| compound | symmetry | case | theory | remark | result |
|---|---|---|---|---|---|
| FrInS₂ | C2/c | - | r2SCAN+D3(BJ) | - | volume 35 Å³/atom |
| InGaZnO₄ (112̄0) (R3m) on TlBiS₂ (011̄2) (R3̄m) | - | - | r2SCAN+rVV10 | - | work of separation 0.97 J/m²; shortest distance across 2.30 Å; interface dipole -0.11 eV |
| LiInZrSe3 | Cmcm | - | r2SCAN | - | mean Bader basin volume (Li) 3.6 Å³; mean Bader basin volume (In) 29.6 Å³; mean Bader basin volume (Zr) 13.7 Å³; mean Bader basin volume (Se) 33.7 Å³ |
| C₁₀H₁₀FN₂O₂V | C2/c | - | r2SCAN+rVV10 shifted to the HSE06 gap | - | refractive index at long wavelengths 1.79; electronic permittivity 3.21; refractive index at 589 nm 1.83; birefringence at long wavelengths 0.132; birefringence at 589 nm 0.145; Abbe number 28 |
| strontium pyrophosphate | Pnma | - | r2SCAN | - | hole mass (along b) 1.9 m_e; hole mass (along a) 2.4 m_e |
| Mn₂Au₈Al | C2/m | - | r2SCAN | - | field gradient Vzz (Mn) 0.73 ×10²¹ V/m²; field gradient's asymmetry (Mn) 0.66; quadrupole coupling size (Mn) 5.85 MHz; highest NQR line (Mn) 1.64 MHz; field gradient Vzz (Al) -0.70 ×10²¹ V/m²; field gradient's asymmetry (Al) 0.90 |
| TaB₂ (0001) (P6/mmm) on MoTe₂ (0001) (P6₃/mmc) | - | - | r2SCAN+rVV10 | - | shortest distance across 2.83 Å; interface dipole 0.551 eV |
| RbCuO | I4/mmm | - | r2SCAN | - | rms displacement along one axis at 298 K (Rb) 0.140 Å; rms displacement along one axis at 298 K (Cu) 0.125 Å; rms displacement along one axis at 298 K (O) 0.135 Å |
| SrCmVO₄ | Aem2 | - | r2SCAN+U | - | field gradient Vzz (Sr) -5.04 ×10²¹ V/m²; field gradient's asymmetry (Sr) 0.14; quadrupole coupling size (Sr) 37.2 MHz; highest NQR line (Sr) 6.19 MHz; field gradient Vzz (V) 5.52 ×10²¹ V/m²; field gradient's asymmetry (V) 0.76 |
| MgAu₃Zn | P2₁/m | - | r2SCAN | - | mean Bader basin volume (Mg) 5.5 Å³; mean Bader basin volume (Au) 21.8 Å³; mean Bader basin volume (Zn) 12.5 Å³ |
| Ba₂PmBiO₆ | C2/m | - | r2SCAN | - | electrons per atom (filled shells, Bi 6p) 1.1; band centre from the valence band top (filled shells, Bi 6p) -3.36 eV; electrons per atom (filled shells, O 2p) 5.1; band centre from the valence band top (filled shells, O 2p) -1.25 eV |
| Sr4Bi2O | I4/mmm | O vacancy | r2SCAN+rVV10 with HSE06 band edges | further charges may be stable; By its imaginary polar vibration the perfect crystal would distort at 0 K, and these numbers are for the undistorted form | transition level above valence band (+1/0) 1.12 eV; transition level below conduction band (+1/0) 0.30 eV |
| GeBiSbS₄ | - | freestanding sheet | HSE06 | - | calculated smallest direct gap 0.870 eV |
| sodium tetraiodoindate (103̄) | P2₁/c | outermost layer Na₀.₅I (out of NaInI₄), subsurface Na₀.₅InI₃ (out of NaInI₄) and NaInI₄ | r2SCAN+rVV10 | - | tensile surface stress averaged over directions 0.0 N/m |
| C₂N₂Te | Cmce | under 4.5 GPa | rVV10 | - | volume 18 Å³/atom |
| La2ZrPd9 | P4/mmm | - | r2SCAN | - | resistivity at 300 K (a) 10 μΩ cm; resistivity at 300 K (c) 9.7 μΩ cm |
| Zn₂PbO₄ | Fd3̄m | - | SevenNet-0 (machine-learned potential) | - | longitudinal speed of sound in a polycrystal 4.837 km/s; transverse speed of sound in a polycrystal 2.026 km/s; elastic Debye temperature 291.4 K |
| Pd₂Cu₂Sn (010) | C2/m | 8.0 Å thick layer | PBEsol | - | density of states within about 0.2 eV of the Fermi level 0.458 states/eV per atom |
| BaNi₃V₂O₈(OH)₂ (0001) | R3̄m | outermost layer half a layer of BaO₂, subsurface H, from the bulk band edges | HSE06 | - | surface electron affinity 2.0 eV |
| In₃UBr₇ | P1 | - | r2SCAN+U | - | energy above hull 70 meV/atom; density 4.82 g/cm³ |
| ZrIr | Cmcm | - | r2SCAN | - | permittivity at 633 nm (ε1) 5.2; permittivity at 633 nm (ε2) 25 |
| BeCdO₂ | I4̄2d | +2% uniaxial deformation along [100], cell otherwise fixed | r2SCAN | - | mean distance to the nearest neighbour 1.815 Å; shortest distance from Cd to its first shell of neighbours 2.237 Å; longest distance from Cd to its first shell of neighbours 2.248 Å |
| Cu₂ZnSiSeS₃ | Cm | free carriers (electrons) | r2SCAN with spin–orbit coupling | - | Seebeck coefficient at 900 K (doping 1e+18 per cm³) -479 μV/K; Seebeck coefficient at 900 K (doping 1e+19 per cm³) -289 μV/K; Seebeck coefficient at 900 K (doping 1e+20 per cm³) -159 μV/K |
| Li₂AgSbS₄ | I4̄2m | at the lattice parameters of Li₂AgAsS₄ | PBEsol | without LO-TO splitting | highest zone-center phonon frequency 456 cm-1 |
| Cr3Si on Si(111), with segregated Ir | - | - | r2SCAN | - | interface energy 1.03 J/m² |
| PaMo2O8 | Cm | - | r2SCAN | - | energy above hull 92 meV/atom; cohesive energy 6.24 eV/atom; density 4.82 g/cm³; formation energy with spin-orbit coupling -2.583 eV/atom |
| TaPd6Cu3 | P21/m | - | r2SCAN | - | states at the Fermi level per eV per atom of its element (Ta 5d) 0.84; states at the Fermi level per eV per atom of its element (Pd 4d) 0.24; states at the Fermi level per eV per atom of its element (Cu 3d) 0.15 |
| ScNi₂Si₂ | I4/mmm | - | phonons alone in r2SCAN, at 300 K | - | mean free path of electrons at 300 K in r2SCAN 6.6 nm |
| LaTiAsO2 | Cmcm | at 600 K | r2SCAN | metallic, and in good metals electrons carry most of the heat; the lattice part leaves out scattering by electrons, so may be too high | lattice thermal conductivity (a) 3.6 W/(m K); lattice thermal conductivity (b) 3.4 W/(m K); lattice thermal conductivity (c) 3.3 W/(m K) |
| V₇Cr | I4/mmm | - | r2SCAN | - | states at the Fermi level 1.50 per eV per atom |
| glycine silver nitrate | P2₁/c | - | r2SCAN+rVV10 | - | electrons per atom (filled shells, Ag 4d) 9.9; band centre from the valence band top (filled shells, Ag 4d) -2.06 eV; electrons per atom (filled shells, C 2p) 2.3; band centre from the valence band top (filled shells, C 2p) -6.45 eV; electrons per atom (filled shells, O 2p) 4.6; band centre from the valence band top (filled shells, O 2p) -4.05 eV |
| Ag₂SbS₃ | Imm2 | - | HSE06 | doubtful: it relaxed to a cell whose proportions differ from the given one's by over 8%; without LO-TO splitting | highest zone-center phonon frequency 359 cm-1 |